At the r²SCAN+rVV10 shifted to the HSE06 gap level, K2BeSiSe4 [Fddd] shows an onset of direct absorption at 1 per μm of 3.60 eV, a calculated onset above band gap of 0.50 eV, an onset of direct absorption at 10 per μm of 4.48 eV, a direct absorption at 589 nm of 0.00 per μm and an efficiency of an ideal solar cell 0.5 μm thick by direct absorption of 0.9 %. At the r²SCAN+rVV10 shifted to the HSE06 gap level, C2H5Li2NO6S [Pna21, no. 33] shows an onset of direct absorption at 1 per μm of 7.43 eV, a calculated onset above band gap of 0.11 eV, an onset of direct absorption at 10 per μm of 7.74 eV, a direct absorption at 589 nm of 0.00 per μm and an efficiency of an ideal solar cell 0.5 μm thick by direct absorption of 0.0 %. At the r²SCAN+rVV10 shifted to the HSE06 gap level, CH4CsN3 [Pnma, no. 62] shows an onset of direct absorption at 1 per μm of 5.67 eV, a calculated onset above band gap of 0.15 eV, an onset of direct absorption at 10 per μm of 5.91 eV, a direct absorption at 589 nm of 0.00 per μm and an efficiency of an ideal solar cell 0.5 μm thick by direct absorption of 0.0 %. At the r²SCAN+rVV10 shifted to the HSE06 gap level, RbCuGa2Cl8 [P-3, no. 147] shows an onset of direct absorption at 1 per μm of 4.11 eV, a calculated onset above band gap of 0.48 eV, an onset of direct absorption at 10 per μm of 4.50 eV, a direct absorption at 589 nm of 0.00 per μm and an efficiency of an ideal solar cell 0.5 μm thick by direct absorption of 0.1 %. According to r²SCAN shifted to the HSE06 gap, Pb2In2Si2O9 [Pna21, no. 33] has an onset of direct absorption at 1 per μm of 4.89 eV, a calculated onset above band gap of 0.35 eV, an onset of direct absorption at 10 per μm of 5.20 eV, a direct absorption at 589 nm of 0.00 per μm and an efficiency of an ideal solar cell 0.5 μm thick by direct absorption of 0.0 %. According to r²SCAN+rVV10 shifted to the HSE06 gap, Ba2OIF [Cmme, no. 67] has an onset of direct absorption at 1 per μm of 4.79 eV, a calculated onset above band gap of 0.06 eV, an onset of direct absorption at 10 per μm of 5.49 eV, a direct absorption at 589 nm of 0.00 per μm and an efficiency of an ideal solar cell 0.5 μm thick by direct absorption of 0.0 %. According to r²SCAN shifted to the HSE06 gap, La3NpO6Cl3 [P63/m] has an onset of direct absorption at 1 per μm of 3.19 eV, a calculated onset above band gap of 0.05 eV, an onset of direct absorption at 10 per μm of 4.65 eV, a direct absorption at 589 nm of 0.00 per μm and an efficiency of an ideal solar cell 0.5 μm thick by direct absorption of 1.6 %. According to r²SCAN+rVV10 shifted to the HSE06 gap, C17H20Br2O [P21, no. 4] has an onset of direct absorption at 1 per μm of 4.35 eV, a calculated onset above band gap of 0.84 eV, an onset of direct absorption at 10 per μm of 5.25 eV, a direct absorption at 589 nm of 0.00 per μm and an efficiency of an ideal solar cell 0.5 μm thick by direct absorption of 0.1 %. At the r²SCAN+rVV10 shifted to the HSE06 gap level, SrPuO2I [P21/m, no. 11] shows an onset of direct absorption at 1 per μm of 2.92 eV, a calculated onset above band gap of 0.01 eV, an onset of direct absorption at 10 per μm of 3.76 eV, a direct absorption at 589 nm of 0.00 per μm and an efficiency of an ideal solar cell 0.5 μm thick by direct absorption of 4.5 %. At the r²SCAN shifted to the HSE06 gap level, K2CaZn2O4 [C2/m, no. 12] shows an onset of direct absorption at 1 per μm of 3.57 eV, a calculated onset above band gap of 0.06 eV, an onset of direct absorption at 10 per μm of 4.54 eV, a direct absorption at 589 nm of 0.00 per μm and an efficiency of an ideal solar cell 0.5 μm thick by direct absorption of 1.0 %. According to r²SCAN+rVV10 shifted to the HSE06 gap, C13H14BClN4O4 [P-1, no. 2] has an onset of direct absorption at 1 per μm of 4.34 eV, a calculated onset above band gap of 0.02 eV, an onset of direct absorption at 10 per μm of 4.36 eV, a direct absorption at 589 nm of 0.00 per μm and an efficiency of an ideal solar cell 0.5 μm thick by direct absorption of 0.0 %. According to r²SCAN+U shifted to the HSE06 gap, VP2O7 [P21, no. 4] has an onset of direct absorption at 1 per μm of 2.96 eV, a calculated onset above band gap of 0.17 eV, an onset of direct absorption at 10 per μm of 4.11 eV, a direct absorption at 589 nm of 0.00 per μm and an efficiency of an ideal solar cell 0.5 μm thick by direct absorption of 4.3 %. According to r²SCAN shifted to the HSE06 gap, SrFeOS [P21/m, no. 11] has an onset of direct absorption at 1 per μm of 2.88 eV, a calculated onset above band gap of 0.23 eV, an onset of direct absorption at 10 per μm of 2.96 eV, a direct absorption at 589 nm of 0.00 per μm and an efficiency of an ideal solar cell 0.5 μm thick by direct absorption of 5.2 %. At the r²SCAN shifted to the HSE06 gap level, CsK2In3F12 [R-3m, no. 166] shows an onset of direct absorption at 1 per μm of 6.81 eV, a calculated onset above band gap of 0.14 eV, an onset of direct absorption at 10 per μm of 7.79 eV, a direct absorption at 589 nm of 0.00 per μm and an efficiency of an ideal solar cell 0.5 μm thick by direct absorption of 0.0 %. According to r²SCAN+U shifted to the HSE06 gap, CaMnFeF6 [P42nm, no. 102] has an onset of direct absorption at 1 per μm of 5.51 eV, a calculated onset above band gap of 1.73 eV, an onset of direct absorption at 10 per μm of 7.58 eV, a direct absorption at 589 nm of 0.00 per μm and an efficiency of an ideal solar cell 0.5 μm thick by direct absorption of 0.0 %. At the r²SCAN shifted to the HSE06 gap level, NaSrAlF6 [Pna21, no. 33] shows an onset of direct absorption at 1 per μm of 9.90 eV, a calculated onset above band gap of 0.33 eV, an onset of direct absorption at 10 per μm of 10.38 eV, a direct absorption at 589 nm of 0.00 per μm and an efficiency of an ideal solar cell 0.5 μm thick by direct absorption of 0.0 %.